DFT results

r²SCAN+rVV10 predicts that amorphous Ge43As17Se40 (remark: a learned potential made the glass) has a density of 4.72 g/cm³.
DFT (r2SCAN) predicts that RbYbO2 in R-3m (at 600 K) has a median speed (heat carriers along the worst direction) of 1.7 km/s and a median lifetime (heat carriers along the worst direction) of 5.6 ps.
HSE06+SOC predicts that Ba$_2$MgAsP in Cmc2$_1$, no. 36 has a undoped Seebeck coefficient (900 K) of -301 μV/K.
DFT (r2SCAN) predicts that LaGd3S6 in P21/m has an electron effective mass of 0.78 m_e.
SOGGA predicts that La$_3$In$_3$Se$_2$S$_4$ in P1, no. 1 has a computed band gap of 0.8 eV.
DFT (r2SCAN) predicts that Ti2CrAu in P4/mmm has a states at the Fermi level of 0.81 per eV per atom.
hybrid DFT (HSE06) predicts that Fr$_2$U$_3$S$_6$ in C2/m, no. 12 has a computed band gap of 0.4 eV.
DFT (r2SCAN) gives Er2CdGe2 in P4/mbm an interband ε2 (3 eV) of 20 and an interband ε2 (5 eV) of 8.8.
r²SCAN with HSE06 band edges gives interstitial N in Sr2TaN3 in C2/c (remark: further charges may be stable) a transition level above valence band (+1/0) of 1.01 eV, a transition level below conduction band (+1/0) of 2.50 eV, a transition level above valence band (0/-1) of 2.20 eV and a transition level below conduction band (0/-1) of 1.31 eV.
r²SCAN shifted to the HSE06 gap+SOC predicts that RbTlCa$_2$F$_6$ in Fm$\bar{3}$m, no. 225 has an onset of direct absorption at 10 per μm of 6.20 eV, a direct absorption at 589 nm of 0.00 per μm and an efficiency of an ideal solar cell 0.5 μm thick by direct absorption of 0.0 %.
DFT (r2SCAN) predicts that SrMg$_2$N$_2$ in P$\bar{3}$m1, no. 164 (600 K) has a cubic forces at classical thermal displacements percent of harmonic of 21, a four phonon percent of heat carrying phonons scattering of 11 and a tunnelling percent of conductivity of 6.
r²SCAN+U predicts that AuNp(PO$_4$)$_2$ in P$\bar{1}$, no. 2 has a volume of 17 Å³/atom.
DFT (r2SCAN) gives PbBAsO$_5$ in P3$_1$, no. 144 an electron Frohlich coupling of 3.79, an electron polaron binding of 170 meV, an electron polaron mass of 2.0 m_e, a hole Frohlich coupling of 7.56 and a mean longitudinal polar phonon of 42 meV.
DFT (r2SCAN) predicts that Ba$_4$SrSn$_5$O$_{15}$ in P4/mmm, no. 123 has a computed band gap with spin-orbit coupling of 1.63 eV.
r²SCAN+rVV10 gives Rb2ScGaBr6 in R-3 a distance to the next valence band of 1.14 eV.
r²SCAN+SOC gives electrons in Ba2GeO2S2 in P21/m a Seebeck coefficient at 600 K (doping 1e+18 per cm³) of -541 μV/K, a Seebeck coefficient at 600 K (doping 1e+19 per cm³) of -345 μV/K, a Seebeck coefficient at 600 K (doping 1e+20 per cm³) of -164 μV/K and a Seebeck coefficient at 600 K (doping 1e+21 per cm³) of -65 μV/K.
r²SCAN+U gives LiCuFeO$_4$ in Imma, no. 74 a computed band gap of 1.1 eV.
hybrid DFT (HSE06) gives half-Heusler TiNiSn in F-43m a computed least direct gap of 1.59 eV and a computed band gap with spin-orbit coupling of 0.60 eV.
DFT (r2SCAN) predicts that BaYCuS3 in Cmcm has a highest mode slope of 7.8 cm-1/GPa, a highest mode Gruneisen parameter of 1.42, a least Gruneisen parameter of modes from 50 cm-1 of 0.72 and a bulk modulus of 58 GPa.
r²SCAN+rVV10 gives La$_7$BiSb$_2$N$_2$ in I4/mmm, no. 139 a field gradient Vzz (Bi) of -1.74 ×10²¹ V/m², a field gradient's asymmetry (Bi) of 0.00, a quadrupole coupling size (Bi) of 17.7 MHz, a highest NQR line (Bi) of 2.95 MHz, a field gradient Vzz (Sb) of -6.75 ×10²¹ V/m² and a field gradient's asymmetry (Sb) of 0.00.
r²SCAN+rVV10 predicts that C$_{14}$H$_{24}$AuKN$_2$O$_6$S$_2$ in P$\bar{1}$, no. 2 has a bulk over shear modulus of 2.50, a longitudinal sound speed of 3.06 km/s, a transverse sound speed of 1.56 km/s, a mean sound speed of 1.75 km/s, a Debye temperature of 241 K and a minimum lattice thermal conductivity of 0.73 W/(m K).
MS-B86bl gives a neutral native Nb interstitial ($\mathrm{Nb_{i}}$) in NbAgIn$_2$ in P4/mmm, no. 123 (pure-element reservoirs, 32-atom supercell) (remark: doubtful: it includes the strain energy of another functional's geometry) a formation energy of 4.5 eV.
hybrid DFT (HSE06) gives the NaLuPo$_2$ (11$\bar{2}$0) surface in R$\bar{3}$m, no. 166 (4.4 Å thick) a surface electron affinity of 3.1 eV.
r²SCAN shifted to the HSE06 gap gives ZnCrTeO6 in P-31c a computed onset above band gap of 0.07 eV, an onset of direct absorption at 10 per μm of 2.44 eV, a direct absorption at 589 nm of 0.00 per μm and an efficiency of an ideal solar cell 0.5 μm thick by direct absorption of 15.6 %.
DFT (PBEsol) gives Ni$_6$MnFe$_5$ in Cm, no. 8 a formation energy of 0.0 eV/atom.
DFT (r2SCAN) predicts that the FeCoAl$_2$ (112) surface in I4/mmm, no. 139 (terminated by FeCoAl$_2$ over FeCoAl$_2$) has a work function of 4.6 eV.
r²SCAN with HSE06 band edges gives Al substituting for Sn ($\mathrm{Al_{Sn}}$) in stannite-type CZTS (under the most favorable growth conditions for the defect) a formation energy with Fermi level at valence band top (charge 0) of 0.86 eV and a formation energy with Fermi level at valence band top (charge -1) of 0.94 eV.
r²SCAN+rVV10 gives Pb4HgBr8 in C2/m a band centre from the valence band top (filled shells, Br 4p) of -2.53 eV.
DFT (r2SCAN) gives Np-237 Moessbauer spectrometry of Np$_2$N in P$\bar{3}$m1, no. 164 an isomer shift against NpAl2 (Np) of 4 mm/s.
DFT (r2SCAN) gives ScHfGe$_4$ in Amm2, no. 38 an electrons per atom (filled shells, Sc 3d) of 2.0, a band centre from the Fermi level (filled shells, Sc 3d) of -2.11 eV, an electrons per atom (filled shells, Hf 5d) of 3.2, a band centre from the Fermi level (filled shells, Hf 5d) of -2.82 eV, an electrons per atom (filled shells, Ge 4s) of 1.4 and a band centre from the Fermi level (filled shells, Ge 4s) of -8.66 eV.
DFT (r2SCAN) predicts that Ca3IrZn in P21/c has a nearest neighbours (Ir–Zn) of 2.49 Å and a nearest neighbours (Ca–Ir) of 2.84 Å.
r²SCAN+SOC gives holes in PrTeCl in P4/nmm, no. 129 (remark: The undoped crystal's own electrons and holes change the coefficient by 10 μV/K or more up to 10¹⁸ per cm³ at 600 K and up to 10¹⁹ at 900 K, and the second set's often at heavier doping and lower temperature too. Those values hang on the gap, and on giving electrons and holes the same relaxation time. r2SCAN usually makes a gap too narrow. In the DFT code and without spin-orbit coupling, HSE06 gives these bands a gap of 1.01 eV) a Seebeck coefficient at 900 K (doping 1e+18 per cm³) of 11 μV/K, a Seebeck coefficient at 900 K (doping 1e+19 per cm³) of 300 μV/K, a Seebeck coefficient at 900 K (doping 1e+20 per cm³) of 211 μV/K and a Seebeck coefficient at 900 K (doping 1e+21 per cm³) of 80 μV/K.